r2SCAN+rVV10 gives Cs4HgSb2 (R-3m) a shear modulus of elasticity of 4.4 GPa, an elastic modulus (E) of 11.8 GPa, a Poisson's ratio ν of 0.34, a density of 4.33 g/cc, a bulk modulus B of 11.8 GPa and an elastic anisotropy index Aᵁ of 1.3.
r2SCAN with spin–orbit coupling gives Cr4ZnC2P (P-6m2) a local orbital moment on P for spin quantisation along the c axis of 0.003 μB and a P orbital moment for magnetization along the a axis of 0.000 μB.
r2SCAN+rVV10 with HSE06 band edges predicts that hexagonal gallium(II) sulfide (0001) covered by tetragonal tungsten disilicide (001) (remark: this method failed a lab check: a barrier's change between two metals on one substrate) has a Schottky barrier height for electrons of 0.734 eV and a Schottky barrier height for holes of 1.54 eV.
r²SCAN predicts that HoCoGe (No. 62) has an elastic constant C11 of 174 GPa, an elastic constant C12 of 34.9 GPa, an elastic constant C13 of 45.7 GPa, an elastic constant C22 of 180 GPa, an elastic constant C23 of 70.3 GPa and an elastic constant C33 of 126 GPa.
r²SCAN predicts that Pd₁₂AlSn₃ (No. 123) has a DOS at E_F with SOC of 0.53 per eV per atom.
r²SCAN gives Sc₄AsPTe₂ (No. 10) a reflectance at 450 nm of 32 %, a reflectance at 550 nm of 33 %, a reflectance at 633 nm of 34 % and a reflectance at 650 nm of 34 %.
PET-OMat-S (machine-learned potential) gives Ge₄RuCo₄Ni (No. 123) a lowest ω_opt(Γ) (< 0 if imaginary) of 19.84 cm-1.
r²SCAN predicts that SrPdAuSi₂ (No. 119) has a volume of 19.1 Å³/atom.